{"formula": "Heusler SnHfCo2", "sg": "Fm-3m", "xc": "DFT (r2SCAN)", "average on-site harmonic force constant for cobalt [N/m]": 125, "average on-site harmonic force constant for hafnium [N/m]": 206, "average on-site harmonic force constant for tin [N/m]": 184}
{"formula": "Fe5Si", "sg": "P-3m1", "xc": "DFT (r2SCAN)", "average on-site harmonic force constant for iron [N/m]": 188, "average on-site harmonic force constant for silicon [N/m]": 126}
{"formula": "rhombohedral bismuth telluride", "xc": "r2SCAN+rVV10", "average on-site harmonic force constant for bismuth [N/m]": 73, "average on-site harmonic force constant for tellurium [N/m]": 68}
{"formula": "Pd13Te3", "sg": "Fd-3m", "xc": "DFT (r2SCAN)", "average on-site harmonic force constant for palladium [N/m]": 93, "average on-site harmonic force constant for tellurium [N/m]": 127}
{"formula": "barium metatantalate", "sg": "Pbam", "xc": "DFT (r2SCAN)", "average on-site harmonic force constant for barium [N/m]": 92, "average on-site harmonic force constant for tantalum [N/m]": 515, "average on-site harmonic force constant for oxygen [N/m]": 223}
{"formula": "potassium magnesium carbonate", "sg": "R-3m", "xc": "DFT (r2SCAN)", "average on-site harmonic force constant for potassium [N/m]": 61, "average on-site harmonic force constant for magnesium [N/m]": 140, "average on-site harmonic force constant for carbon [N/m]": 885, "average on-site harmonic force constant for oxygen [N/m]": 384}
{"formula": "CoAgF3", "sg": "R-3c", "xc": "r2SCAN+U", "average on-site harmonic force constant for silver [N/m]": 53, "average on-site harmonic force constant for cobalt [N/m]": 202, "average on-site harmonic force constant for fluorine [N/m]": 90}
{"formula": "FeSeS", "sg": "Pmn2_1", "xc": "DFT (r2SCAN)", "average on-site harmonic force constant for iron [N/m]": 263, "average on-site harmonic force constant for selenium [N/m]": 221, "average on-site harmonic force constant for sulfur [N/m]": 201}
{"formula": "SnRbSe2S", "sg": "P-1", "xc": "r2SCAN+rVV10", "average on-site harmonic force constant for rubidium [N/m]": 23, "average on-site harmonic force constant for tin [N/m]": 191, "average on-site harmonic force constant for selenium [N/m]": 102, "average on-site harmonic force constant for sulfur [N/m]": 111}
{"formula": "Sr2BiGaSe5", "sg": "Cmc21", "xc": "r2SCAN+rVV10", "average on-site harmonic force constant for strontium [N/m]": 63, "average on-site harmonic force constant for bismuth [N/m]": 106, "average on-site harmonic force constant for gallium [N/m]": 144, "average on-site harmonic force constant for selenium [N/m]": 90}
{"formula": "Ag2CdSnS4", "sg": "Pmn21", "xc": "r2SCAN+rVV10", "average on-site harmonic force constant for silver [N/m]": 49, "average on-site harmonic force constant for cadmium [N/m]": 91, "average on-site harmonic force constant for tin [N/m]": 224, "average on-site harmonic force constant for sulfur [N/m]": 129}
{"formula": "orthorhombic SiSe2", "sg": "Ibam", "xc": "r2SCAN+rVV10", "average on-site harmonic force constant for silicon [N/m]": 256, "average on-site harmonic force constant for selenium [N/m]": 148}
{"formula": "SrLaZnRuO6", "sg": "Pc", "xc": "DFT (r2SCAN)", "average on-site harmonic force constant for strontium [N/m]": 118, "average on-site harmonic force constant for lanthanum [N/m]": 158, "average on-site harmonic force constant for zinc [N/m]": 134, "average on-site harmonic force constant for ruthenium [N/m]": 551, "average on-site harmonic force constant for oxygen [N/m]": 168}
{"formula": "LiLaC2N4", "sg": "P2_1/m", "xc": "DFT (r2SCAN)", "average on-site harmonic force constant for lithium [N/m]": 62, "average on-site harmonic force constant for lanthanum [N/m]": 167, "average on-site harmonic force constant for carbon [N/m]": 866, "average on-site harmonic force constant for nitrogen [N/m]": 486}
{"formula": "ilmenite-type lithium metaarsenate", "xc": "DFT (r2SCAN)", "average on-site harmonic force constant for lithium [N/m]": 52, "average on-site harmonic force constant for arsenic [N/m]": 612, "average on-site harmonic force constant for oxygen [N/m]": 282}
{"formula": "beta-osmium tetraphosphide", "xc": "DFT (r2SCAN)", "average on-site harmonic force constant for osmium [N/m]": 350, "average on-site harmonic force constant for phosphorus [N/m]": 269}
{"formula": "Bi2Ba2O2Te3", "sg": "C2/m", "xc": "r2SCAN+rVV10", "average on-site harmonic force constant for barium [N/m]": 83, "average on-site harmonic force constant for bismuth [N/m]": 131, "average on-site harmonic force constant for oxygen [N/m]": 120, "average on-site harmonic force constant for tellurium [N/m]": 60}
{"formula": "Ag2NiRhF8", "sg": "P2/m", "xc": "r2SCAN+U", "average on-site harmonic force constant for silver [N/m]": 108, "average on-site harmonic force constant for nickel [N/m]": 220, "average on-site harmonic force constant for rhodium [N/m]": 585, "average on-site harmonic force constant for fluorine [N/m]": 114}
{"formula": "Ba2SrTe3", "sg": "P-3m1", "xc": "r2SCAN+rVV10", "average on-site harmonic force constant for barium [N/m]": 62, "average on-site harmonic force constant for strontium [N/m]": 57, "average on-site harmonic force constant for tellurium [N/m]": 58}
{"formula": "Rb2MnF4", "sg": "I4/mmm", "xc": "r2SCAN+U", "average on-site harmonic force constant for rubidium [N/m]": 41, "average on-site harmonic force constant for manganese [N/m]": 175, "average on-site harmonic force constant for fluorine [N/m]": 66}
{"formula": "MgCu2SiSe2S2", "sg": "Fmm2", "xc": "DFT (r2SCAN)", "average on-site harmonic force constant for copper [N/m]": 63, "average on-site harmonic force constant for magnesium [N/m]": 93, "average on-site harmonic force constant for silicon [N/m]": 254, "average on-site harmonic force constant for selenium [N/m]": 152, "average on-site harmonic force constant for sulfur [N/m]": 162}
{"formula": "cesium pertechnetate", "sg": "Pnma", "xc": "DFT (r2SCAN)", "average on-site harmonic force constant for cesium [N/m]": 30, "average on-site harmonic force constant for technetium [N/m]": 1148, "average on-site harmonic force constant for oxygen [N/m]": 276}
{"formula": "NbZnO3F", "sg": "C2/m", "xc": "DFT (r2SCAN)", "average on-site harmonic force constant for zinc [N/m]": 161, "average on-site harmonic force constant for niobium [N/m]": 616, "average on-site harmonic force constant for oxygen [N/m]": 246, "average on-site harmonic force constant for fluorine [N/m]": 107}
{"formula": "Cu2MnGaS4", "sg": "I-42m", "xc": "DFT (r2SCAN)", "average on-site harmonic force constant for copper [N/m]": 80, "average on-site harmonic force constant for manganese [N/m]": 127, "average on-site harmonic force constant for gallium [N/m]": 164, "average on-site harmonic force constant for sulfur [N/m]": 149}